magnesium niobium sulfide (Mg₂Nb₂S₇) (C2/m, no. 12) by r2SCAN meta-GGA → lowest optical phonon at the zone centre (negative if imaginary) -107.7 cm⁻¹
ordered Cs₀.₇₅Rb₀.₂₅Br (Cmmm, no. 65) by r2SCAN meta-GGA → lowest optical phonon at the zone centre (negative if imaginary) 25.00 cm⁻¹, mean electronic relative permittivity 2.438, long-wavelength refractive index (mean over directions) 1.561
ordered LiGa₀.₅Al₀.₅Se₂ (I4̄2m, no. 121) by optPBE-vdW → lowest optical phonon at the zone centre (negative if imaginary) 81.34 cm⁻¹
silver sodium indium iodide (Ag₂NaInI₄) (P2/m, no. 10), keeping the K₂NaInI₄ lattice by DFT (PBEsol) → lowest optical phonon at the zone centre (negative if imaginary) -53.31 cm⁻¹, mean electronic relative permittivity 5.440, long-wavelength refractive index (mean over directions) 2.332
Sb6S4Te5 (Cm) by PET-MAD-S 1.6+D3(BJ) (machine-learned potential) → lowest optical phonon at the zone centre (negative if imaginary) 33.94 cm⁻¹
Ag₂CuSbSe₄ (I4̄, no. 82) by r2SCAN meta-GGA → lowest optical phonon at the zone centre (negative if imaginary) 17.37 cm⁻¹, mean lattice thermal conductivity at 300 K 0.501 W/(m K), lattice thermal conductivity across the c axis at 300 K 0.513 W/(m K), lattice thermal conductivity along the c axis at 300 K 0.476 W/(m K), mean lattice thermal conductivity at 300 K with a single isotope of each element 0.501 W/(m K)
AgNCO (Cmcm, no. 63) by r2SCAN+D3(BJ) → lowest optical phonon at the zone centre (negative if imaginary) 21.73 cm⁻¹
theta-aluminum oxide by r2SCAN meta-GGA → lowest optical phonon at the zone centre (negative if imaginary) 201.2 cm⁻¹, mean lattice thermal conductivity at 300 K 39.52 W/(m K), mean lattice thermal conductivity at 300 K with a single isotope of each element 39.59 W/(m K); vs experiment: Al2O3 (phase not stated): thermal conductivity = 40 W/(m K) (single crystal, 300 K)
intermetallic AuNi₂Zn (I4̄m2, no. 119), keeping the AuCu₂Zn lattice by r2SCAN meta-GGA → lowest optical phonon at the zone centre (negative if imaginary) -269.0 cm⁻¹
platinum germanide (Pt₂Ge) (I4/mmm, no. 139) by PET-MAD-S 1.6 (machine-learned potential) → lowest optical phonon at the zone centre (negative if imaginary) 105.5 cm⁻¹
ThSi2-type yttrium disilicide (I4₁/amd, no. 141), +3% axial strain along [100] at fixed cross-section by PET-OMat-S (machine-learned potential) → lowest optical phonon at the zone centre (negative if imaginary) 81.87 cm⁻¹
B2 RuAl (Pm-3m), +4.5% shear strain between [001] and [110] by PET-MAD-S 1.6 (machine-learned potential) → lowest optical phonon at the zone centre (negative if imaginary) 290.8 cm⁻¹
CaMg2NP (P4/mmm) by PET-OMAD-S (machine-learned potential) → lowest optical phonon at the zone centre (negative if imaginary) -140.3 cm⁻¹
ordered Mg₀.₅Hg₀.₅PbP₂ (I4̄, no. 82) by DFT (PBEsol) → lowest optical phonon at the zone centre (negative if imaginary) 42.02 cm⁻¹, lattice thermal conductivity along the c axis at 300 K 4.147 W/(m K)
CdPdPtGe2 (I-4m2) by MACE-MPA-0 (machine-learned potential) (remark: doubtful: it relaxed to a cell whose proportions differ from the given one's by over 8%) → lowest optical phonon at the zone centre (negative if imaginary) 25.28 cm⁻¹
AgCu2AsTe4 (I-42m), -0.8% biaxial strain in the (001) plane by DFT (PBEsol) → lowest optical phonon at the zone centre (negative if imaginary) 37.81 cm⁻¹
Mg4AuAl (I422) by HSE06 hybrid DFT → lowest optical phonon at the zone centre (negative if imaginary) 93.24 cm⁻¹
InSbF₆ (R3̄, no. 148) by DFT (PBEsol) → lowest optical phonon at the zone centre (negative if imaginary) 17.14 cm⁻¹
4H-silicon carbide, -1.5% (112̄0) biaxial strain by DFT (PBEsol) → lowest optical phonon at the zone centre (negative if imaginary) 185.7 cm⁻¹, mean lattice thermal conductivity at 300 K 482.3 W/(m K), lattice thermal conductivity across the c axis at 300 K 514.2 W/(m K), lattice thermal conductivity along the c axis at 300 K 418.5 W/(m K), mean lattice thermal conductivity at 300 K with a single isotope of each element 548.4 W/(m K); vs experiment: SiC (4H, P63mc): thermal conductivity = 4.9 W/(cm K), or 490 W/(m K) (very high purity, lightly n-type); unstrained SiC (4H, P63mc): thermal conductivity = 471 W/(m K) (single crystal, in the basal plane, 300 K, semi-insulating), thermal conductivity = 345 W/(m K) (single crystal, along c, 300 K, semi-insulating)
magnesium arsenide (MgAs₂) (I4₁22, no. 98), under 2 GPa pressure by DFT (PBEsol) → lowest optical phonon at the zone centre (negative if imaginary) 70.99 cm⁻¹, mean lattice thermal conductivity at 300 K 3.037 W/(m K), lattice thermal conductivity across the c axis at 300 K 2.482 W/(m K), lattice thermal conductivity along the c axis at 300 K 4.146 W/(m K), mean lattice thermal conductivity at 300 K with a single isotope of each element 3.050 W/(m K)
intermetallic MnGa (P2₁3, no. 198) by MACE-MPA-0 (machine-learned potential) → lowest optical phonon at the zone centre (negative if imaginary) 68.63 cm⁻¹
α-vanadium(V) oxide (Pmmn, no. 59), +1% (001) biaxial strain by DFT (PBEsol) → lowest optical phonon at the zone centre (negative if imaginary) 62.92 cm⁻¹, mean electronic relative permittivity 5.670, long-wavelength refractive index (mean over directions) 2.381; vs experiment: unstrained V2O5 (Pmmn): electronic permittivity = 4, refractive index = 2.42
wurtzite gallium nitride (P6₃mc, no. 186) by r2SCAN meta-GGA → lowest optical phonon at the zone centre (negative if imaginary) 142.6 cm⁻¹, mean lattice thermal conductivity at 300 K 232.8 W/(m K), lattice thermal conductivity across the c axis at 300 K 235.2 W/(m K), lattice thermal conductivity along the c axis at 300 K 228.0 W/(m K), mean lattice thermal conductivity at 300 K with a single isotope of each element 318.2 W/(m K); vs experiment: thermal conductivity = 2.3 W/(cm K) (wurtzite), thermal conductivity = 2 W/(cm K) (single crystal, 1e+18 carriers per cm³, in the basal plane, 298 K, n-type, laser flash), thermal conductivity = 200 W/(m K) (along c)
Sr2PdH4 (I4/mmm) by MACE-MPA-0 (machine-learned potential) → lowest optical phonon at the zone centre (negative if imaginary) 90.33 cm⁻¹